Simulation summary

As3 Mg6 P1 in Ia3̄
functional: perturbation theory (r2SCAN)
electronic relative permittivity ε_el provided to AMSET: 6.9

Ba3 O21 Ta4 Ti4 in C2/c
functional: r²SCAN
B/G ratio: 1.78
longitudinal wave speed c_L: 6.35 km s⁻¹
v_t: 3.60 km s⁻¹
v_m: 4.00 km s⁻¹
Debye temperature T_D: 506 K
theoretical minimum κ_L: 1.4 W m-1 K-1

O8 Si1 Zr3 in P4̄3m, temperature: 300, grain: 20, mass of: Zr, mass: 47.9
functional: Boltzmann equation in r2SCAN, with Zr's mass set to 47.9
direction-averaged κ_L (20 nm grains, 300 K, r²SCAN phonon BTE, one element's mass changed): 4.50 W m-1 K-1

Sb6 Se2 Te7 in Cm, nanosheet, number of layers: 1
functional: rVV10
formation energy per atom: -0.06 eV atom⁻¹

Ba3 O9 Yb4 in R3
functional: r²SCAN
calculated minimum direct band gap: 0.60 eV
calculated electronic band gap E_g with SOC included: 0.43 eV

Ir1 Mo1 Nb1 Ru1 in Pmmm, at the lattice parameters of NbRuIrCo
functional: sX-LDA
calculated VBM–CBM gap: 0.00 eV

FrMnP in P4/nmm
functional: r2SCAN+rVV10
hull distance: 0.0 meV per atom
D_calc: 6.11 g/cc
formation enthalpy with spin-orbit coupling: -0.651 eV atom⁻¹

Ge1 P4 Sn1 Zn2 in I4̄
functional: HSE
lattice thermal conductivity (LTC) along the highest-LTC direction, HSE06-BTE, 300 K: 33.11 W m-1 K-1

RbSn2(PO4)3 in R-3, interstitial H
functional: DD-RSH-CAM
(-/+) thermodynamic transition level above the valence band edge: 6.33 eV
(-/+) thermodynamic transition level below the conduction band edge: 1.99 eV

Cs2NpI2Br4 in I4/mmm
functional: r2SCAN+rVV10 shifted to the HSE06 gap
RI (long-wavelength limit): 1.89
clamped-ion dielectric permittivity ε(∞): 3.58
optical constant n at 589 nm: 1.96
long-wavelength Δn: 0.051
birefringence (λ = 589 nm): 0.072
direct optical absorption onset E_onset at 1 μm⁻¹: 2.91 eV

F5 La1 Sn1 in C2/c
functional: r²SCAN
average volume of lanthanum atoms by Bader partitioning: 19.8 Å3
average volume of tin atoms by Bader partitioning: 26.7 Å3
average volume of fluorine atoms by Bader partitioning: 18.4 Å3

Ag1 O2 Pt1 in C2/m
functional: r²SCAN
volume per atom: 13.2 Å3/atom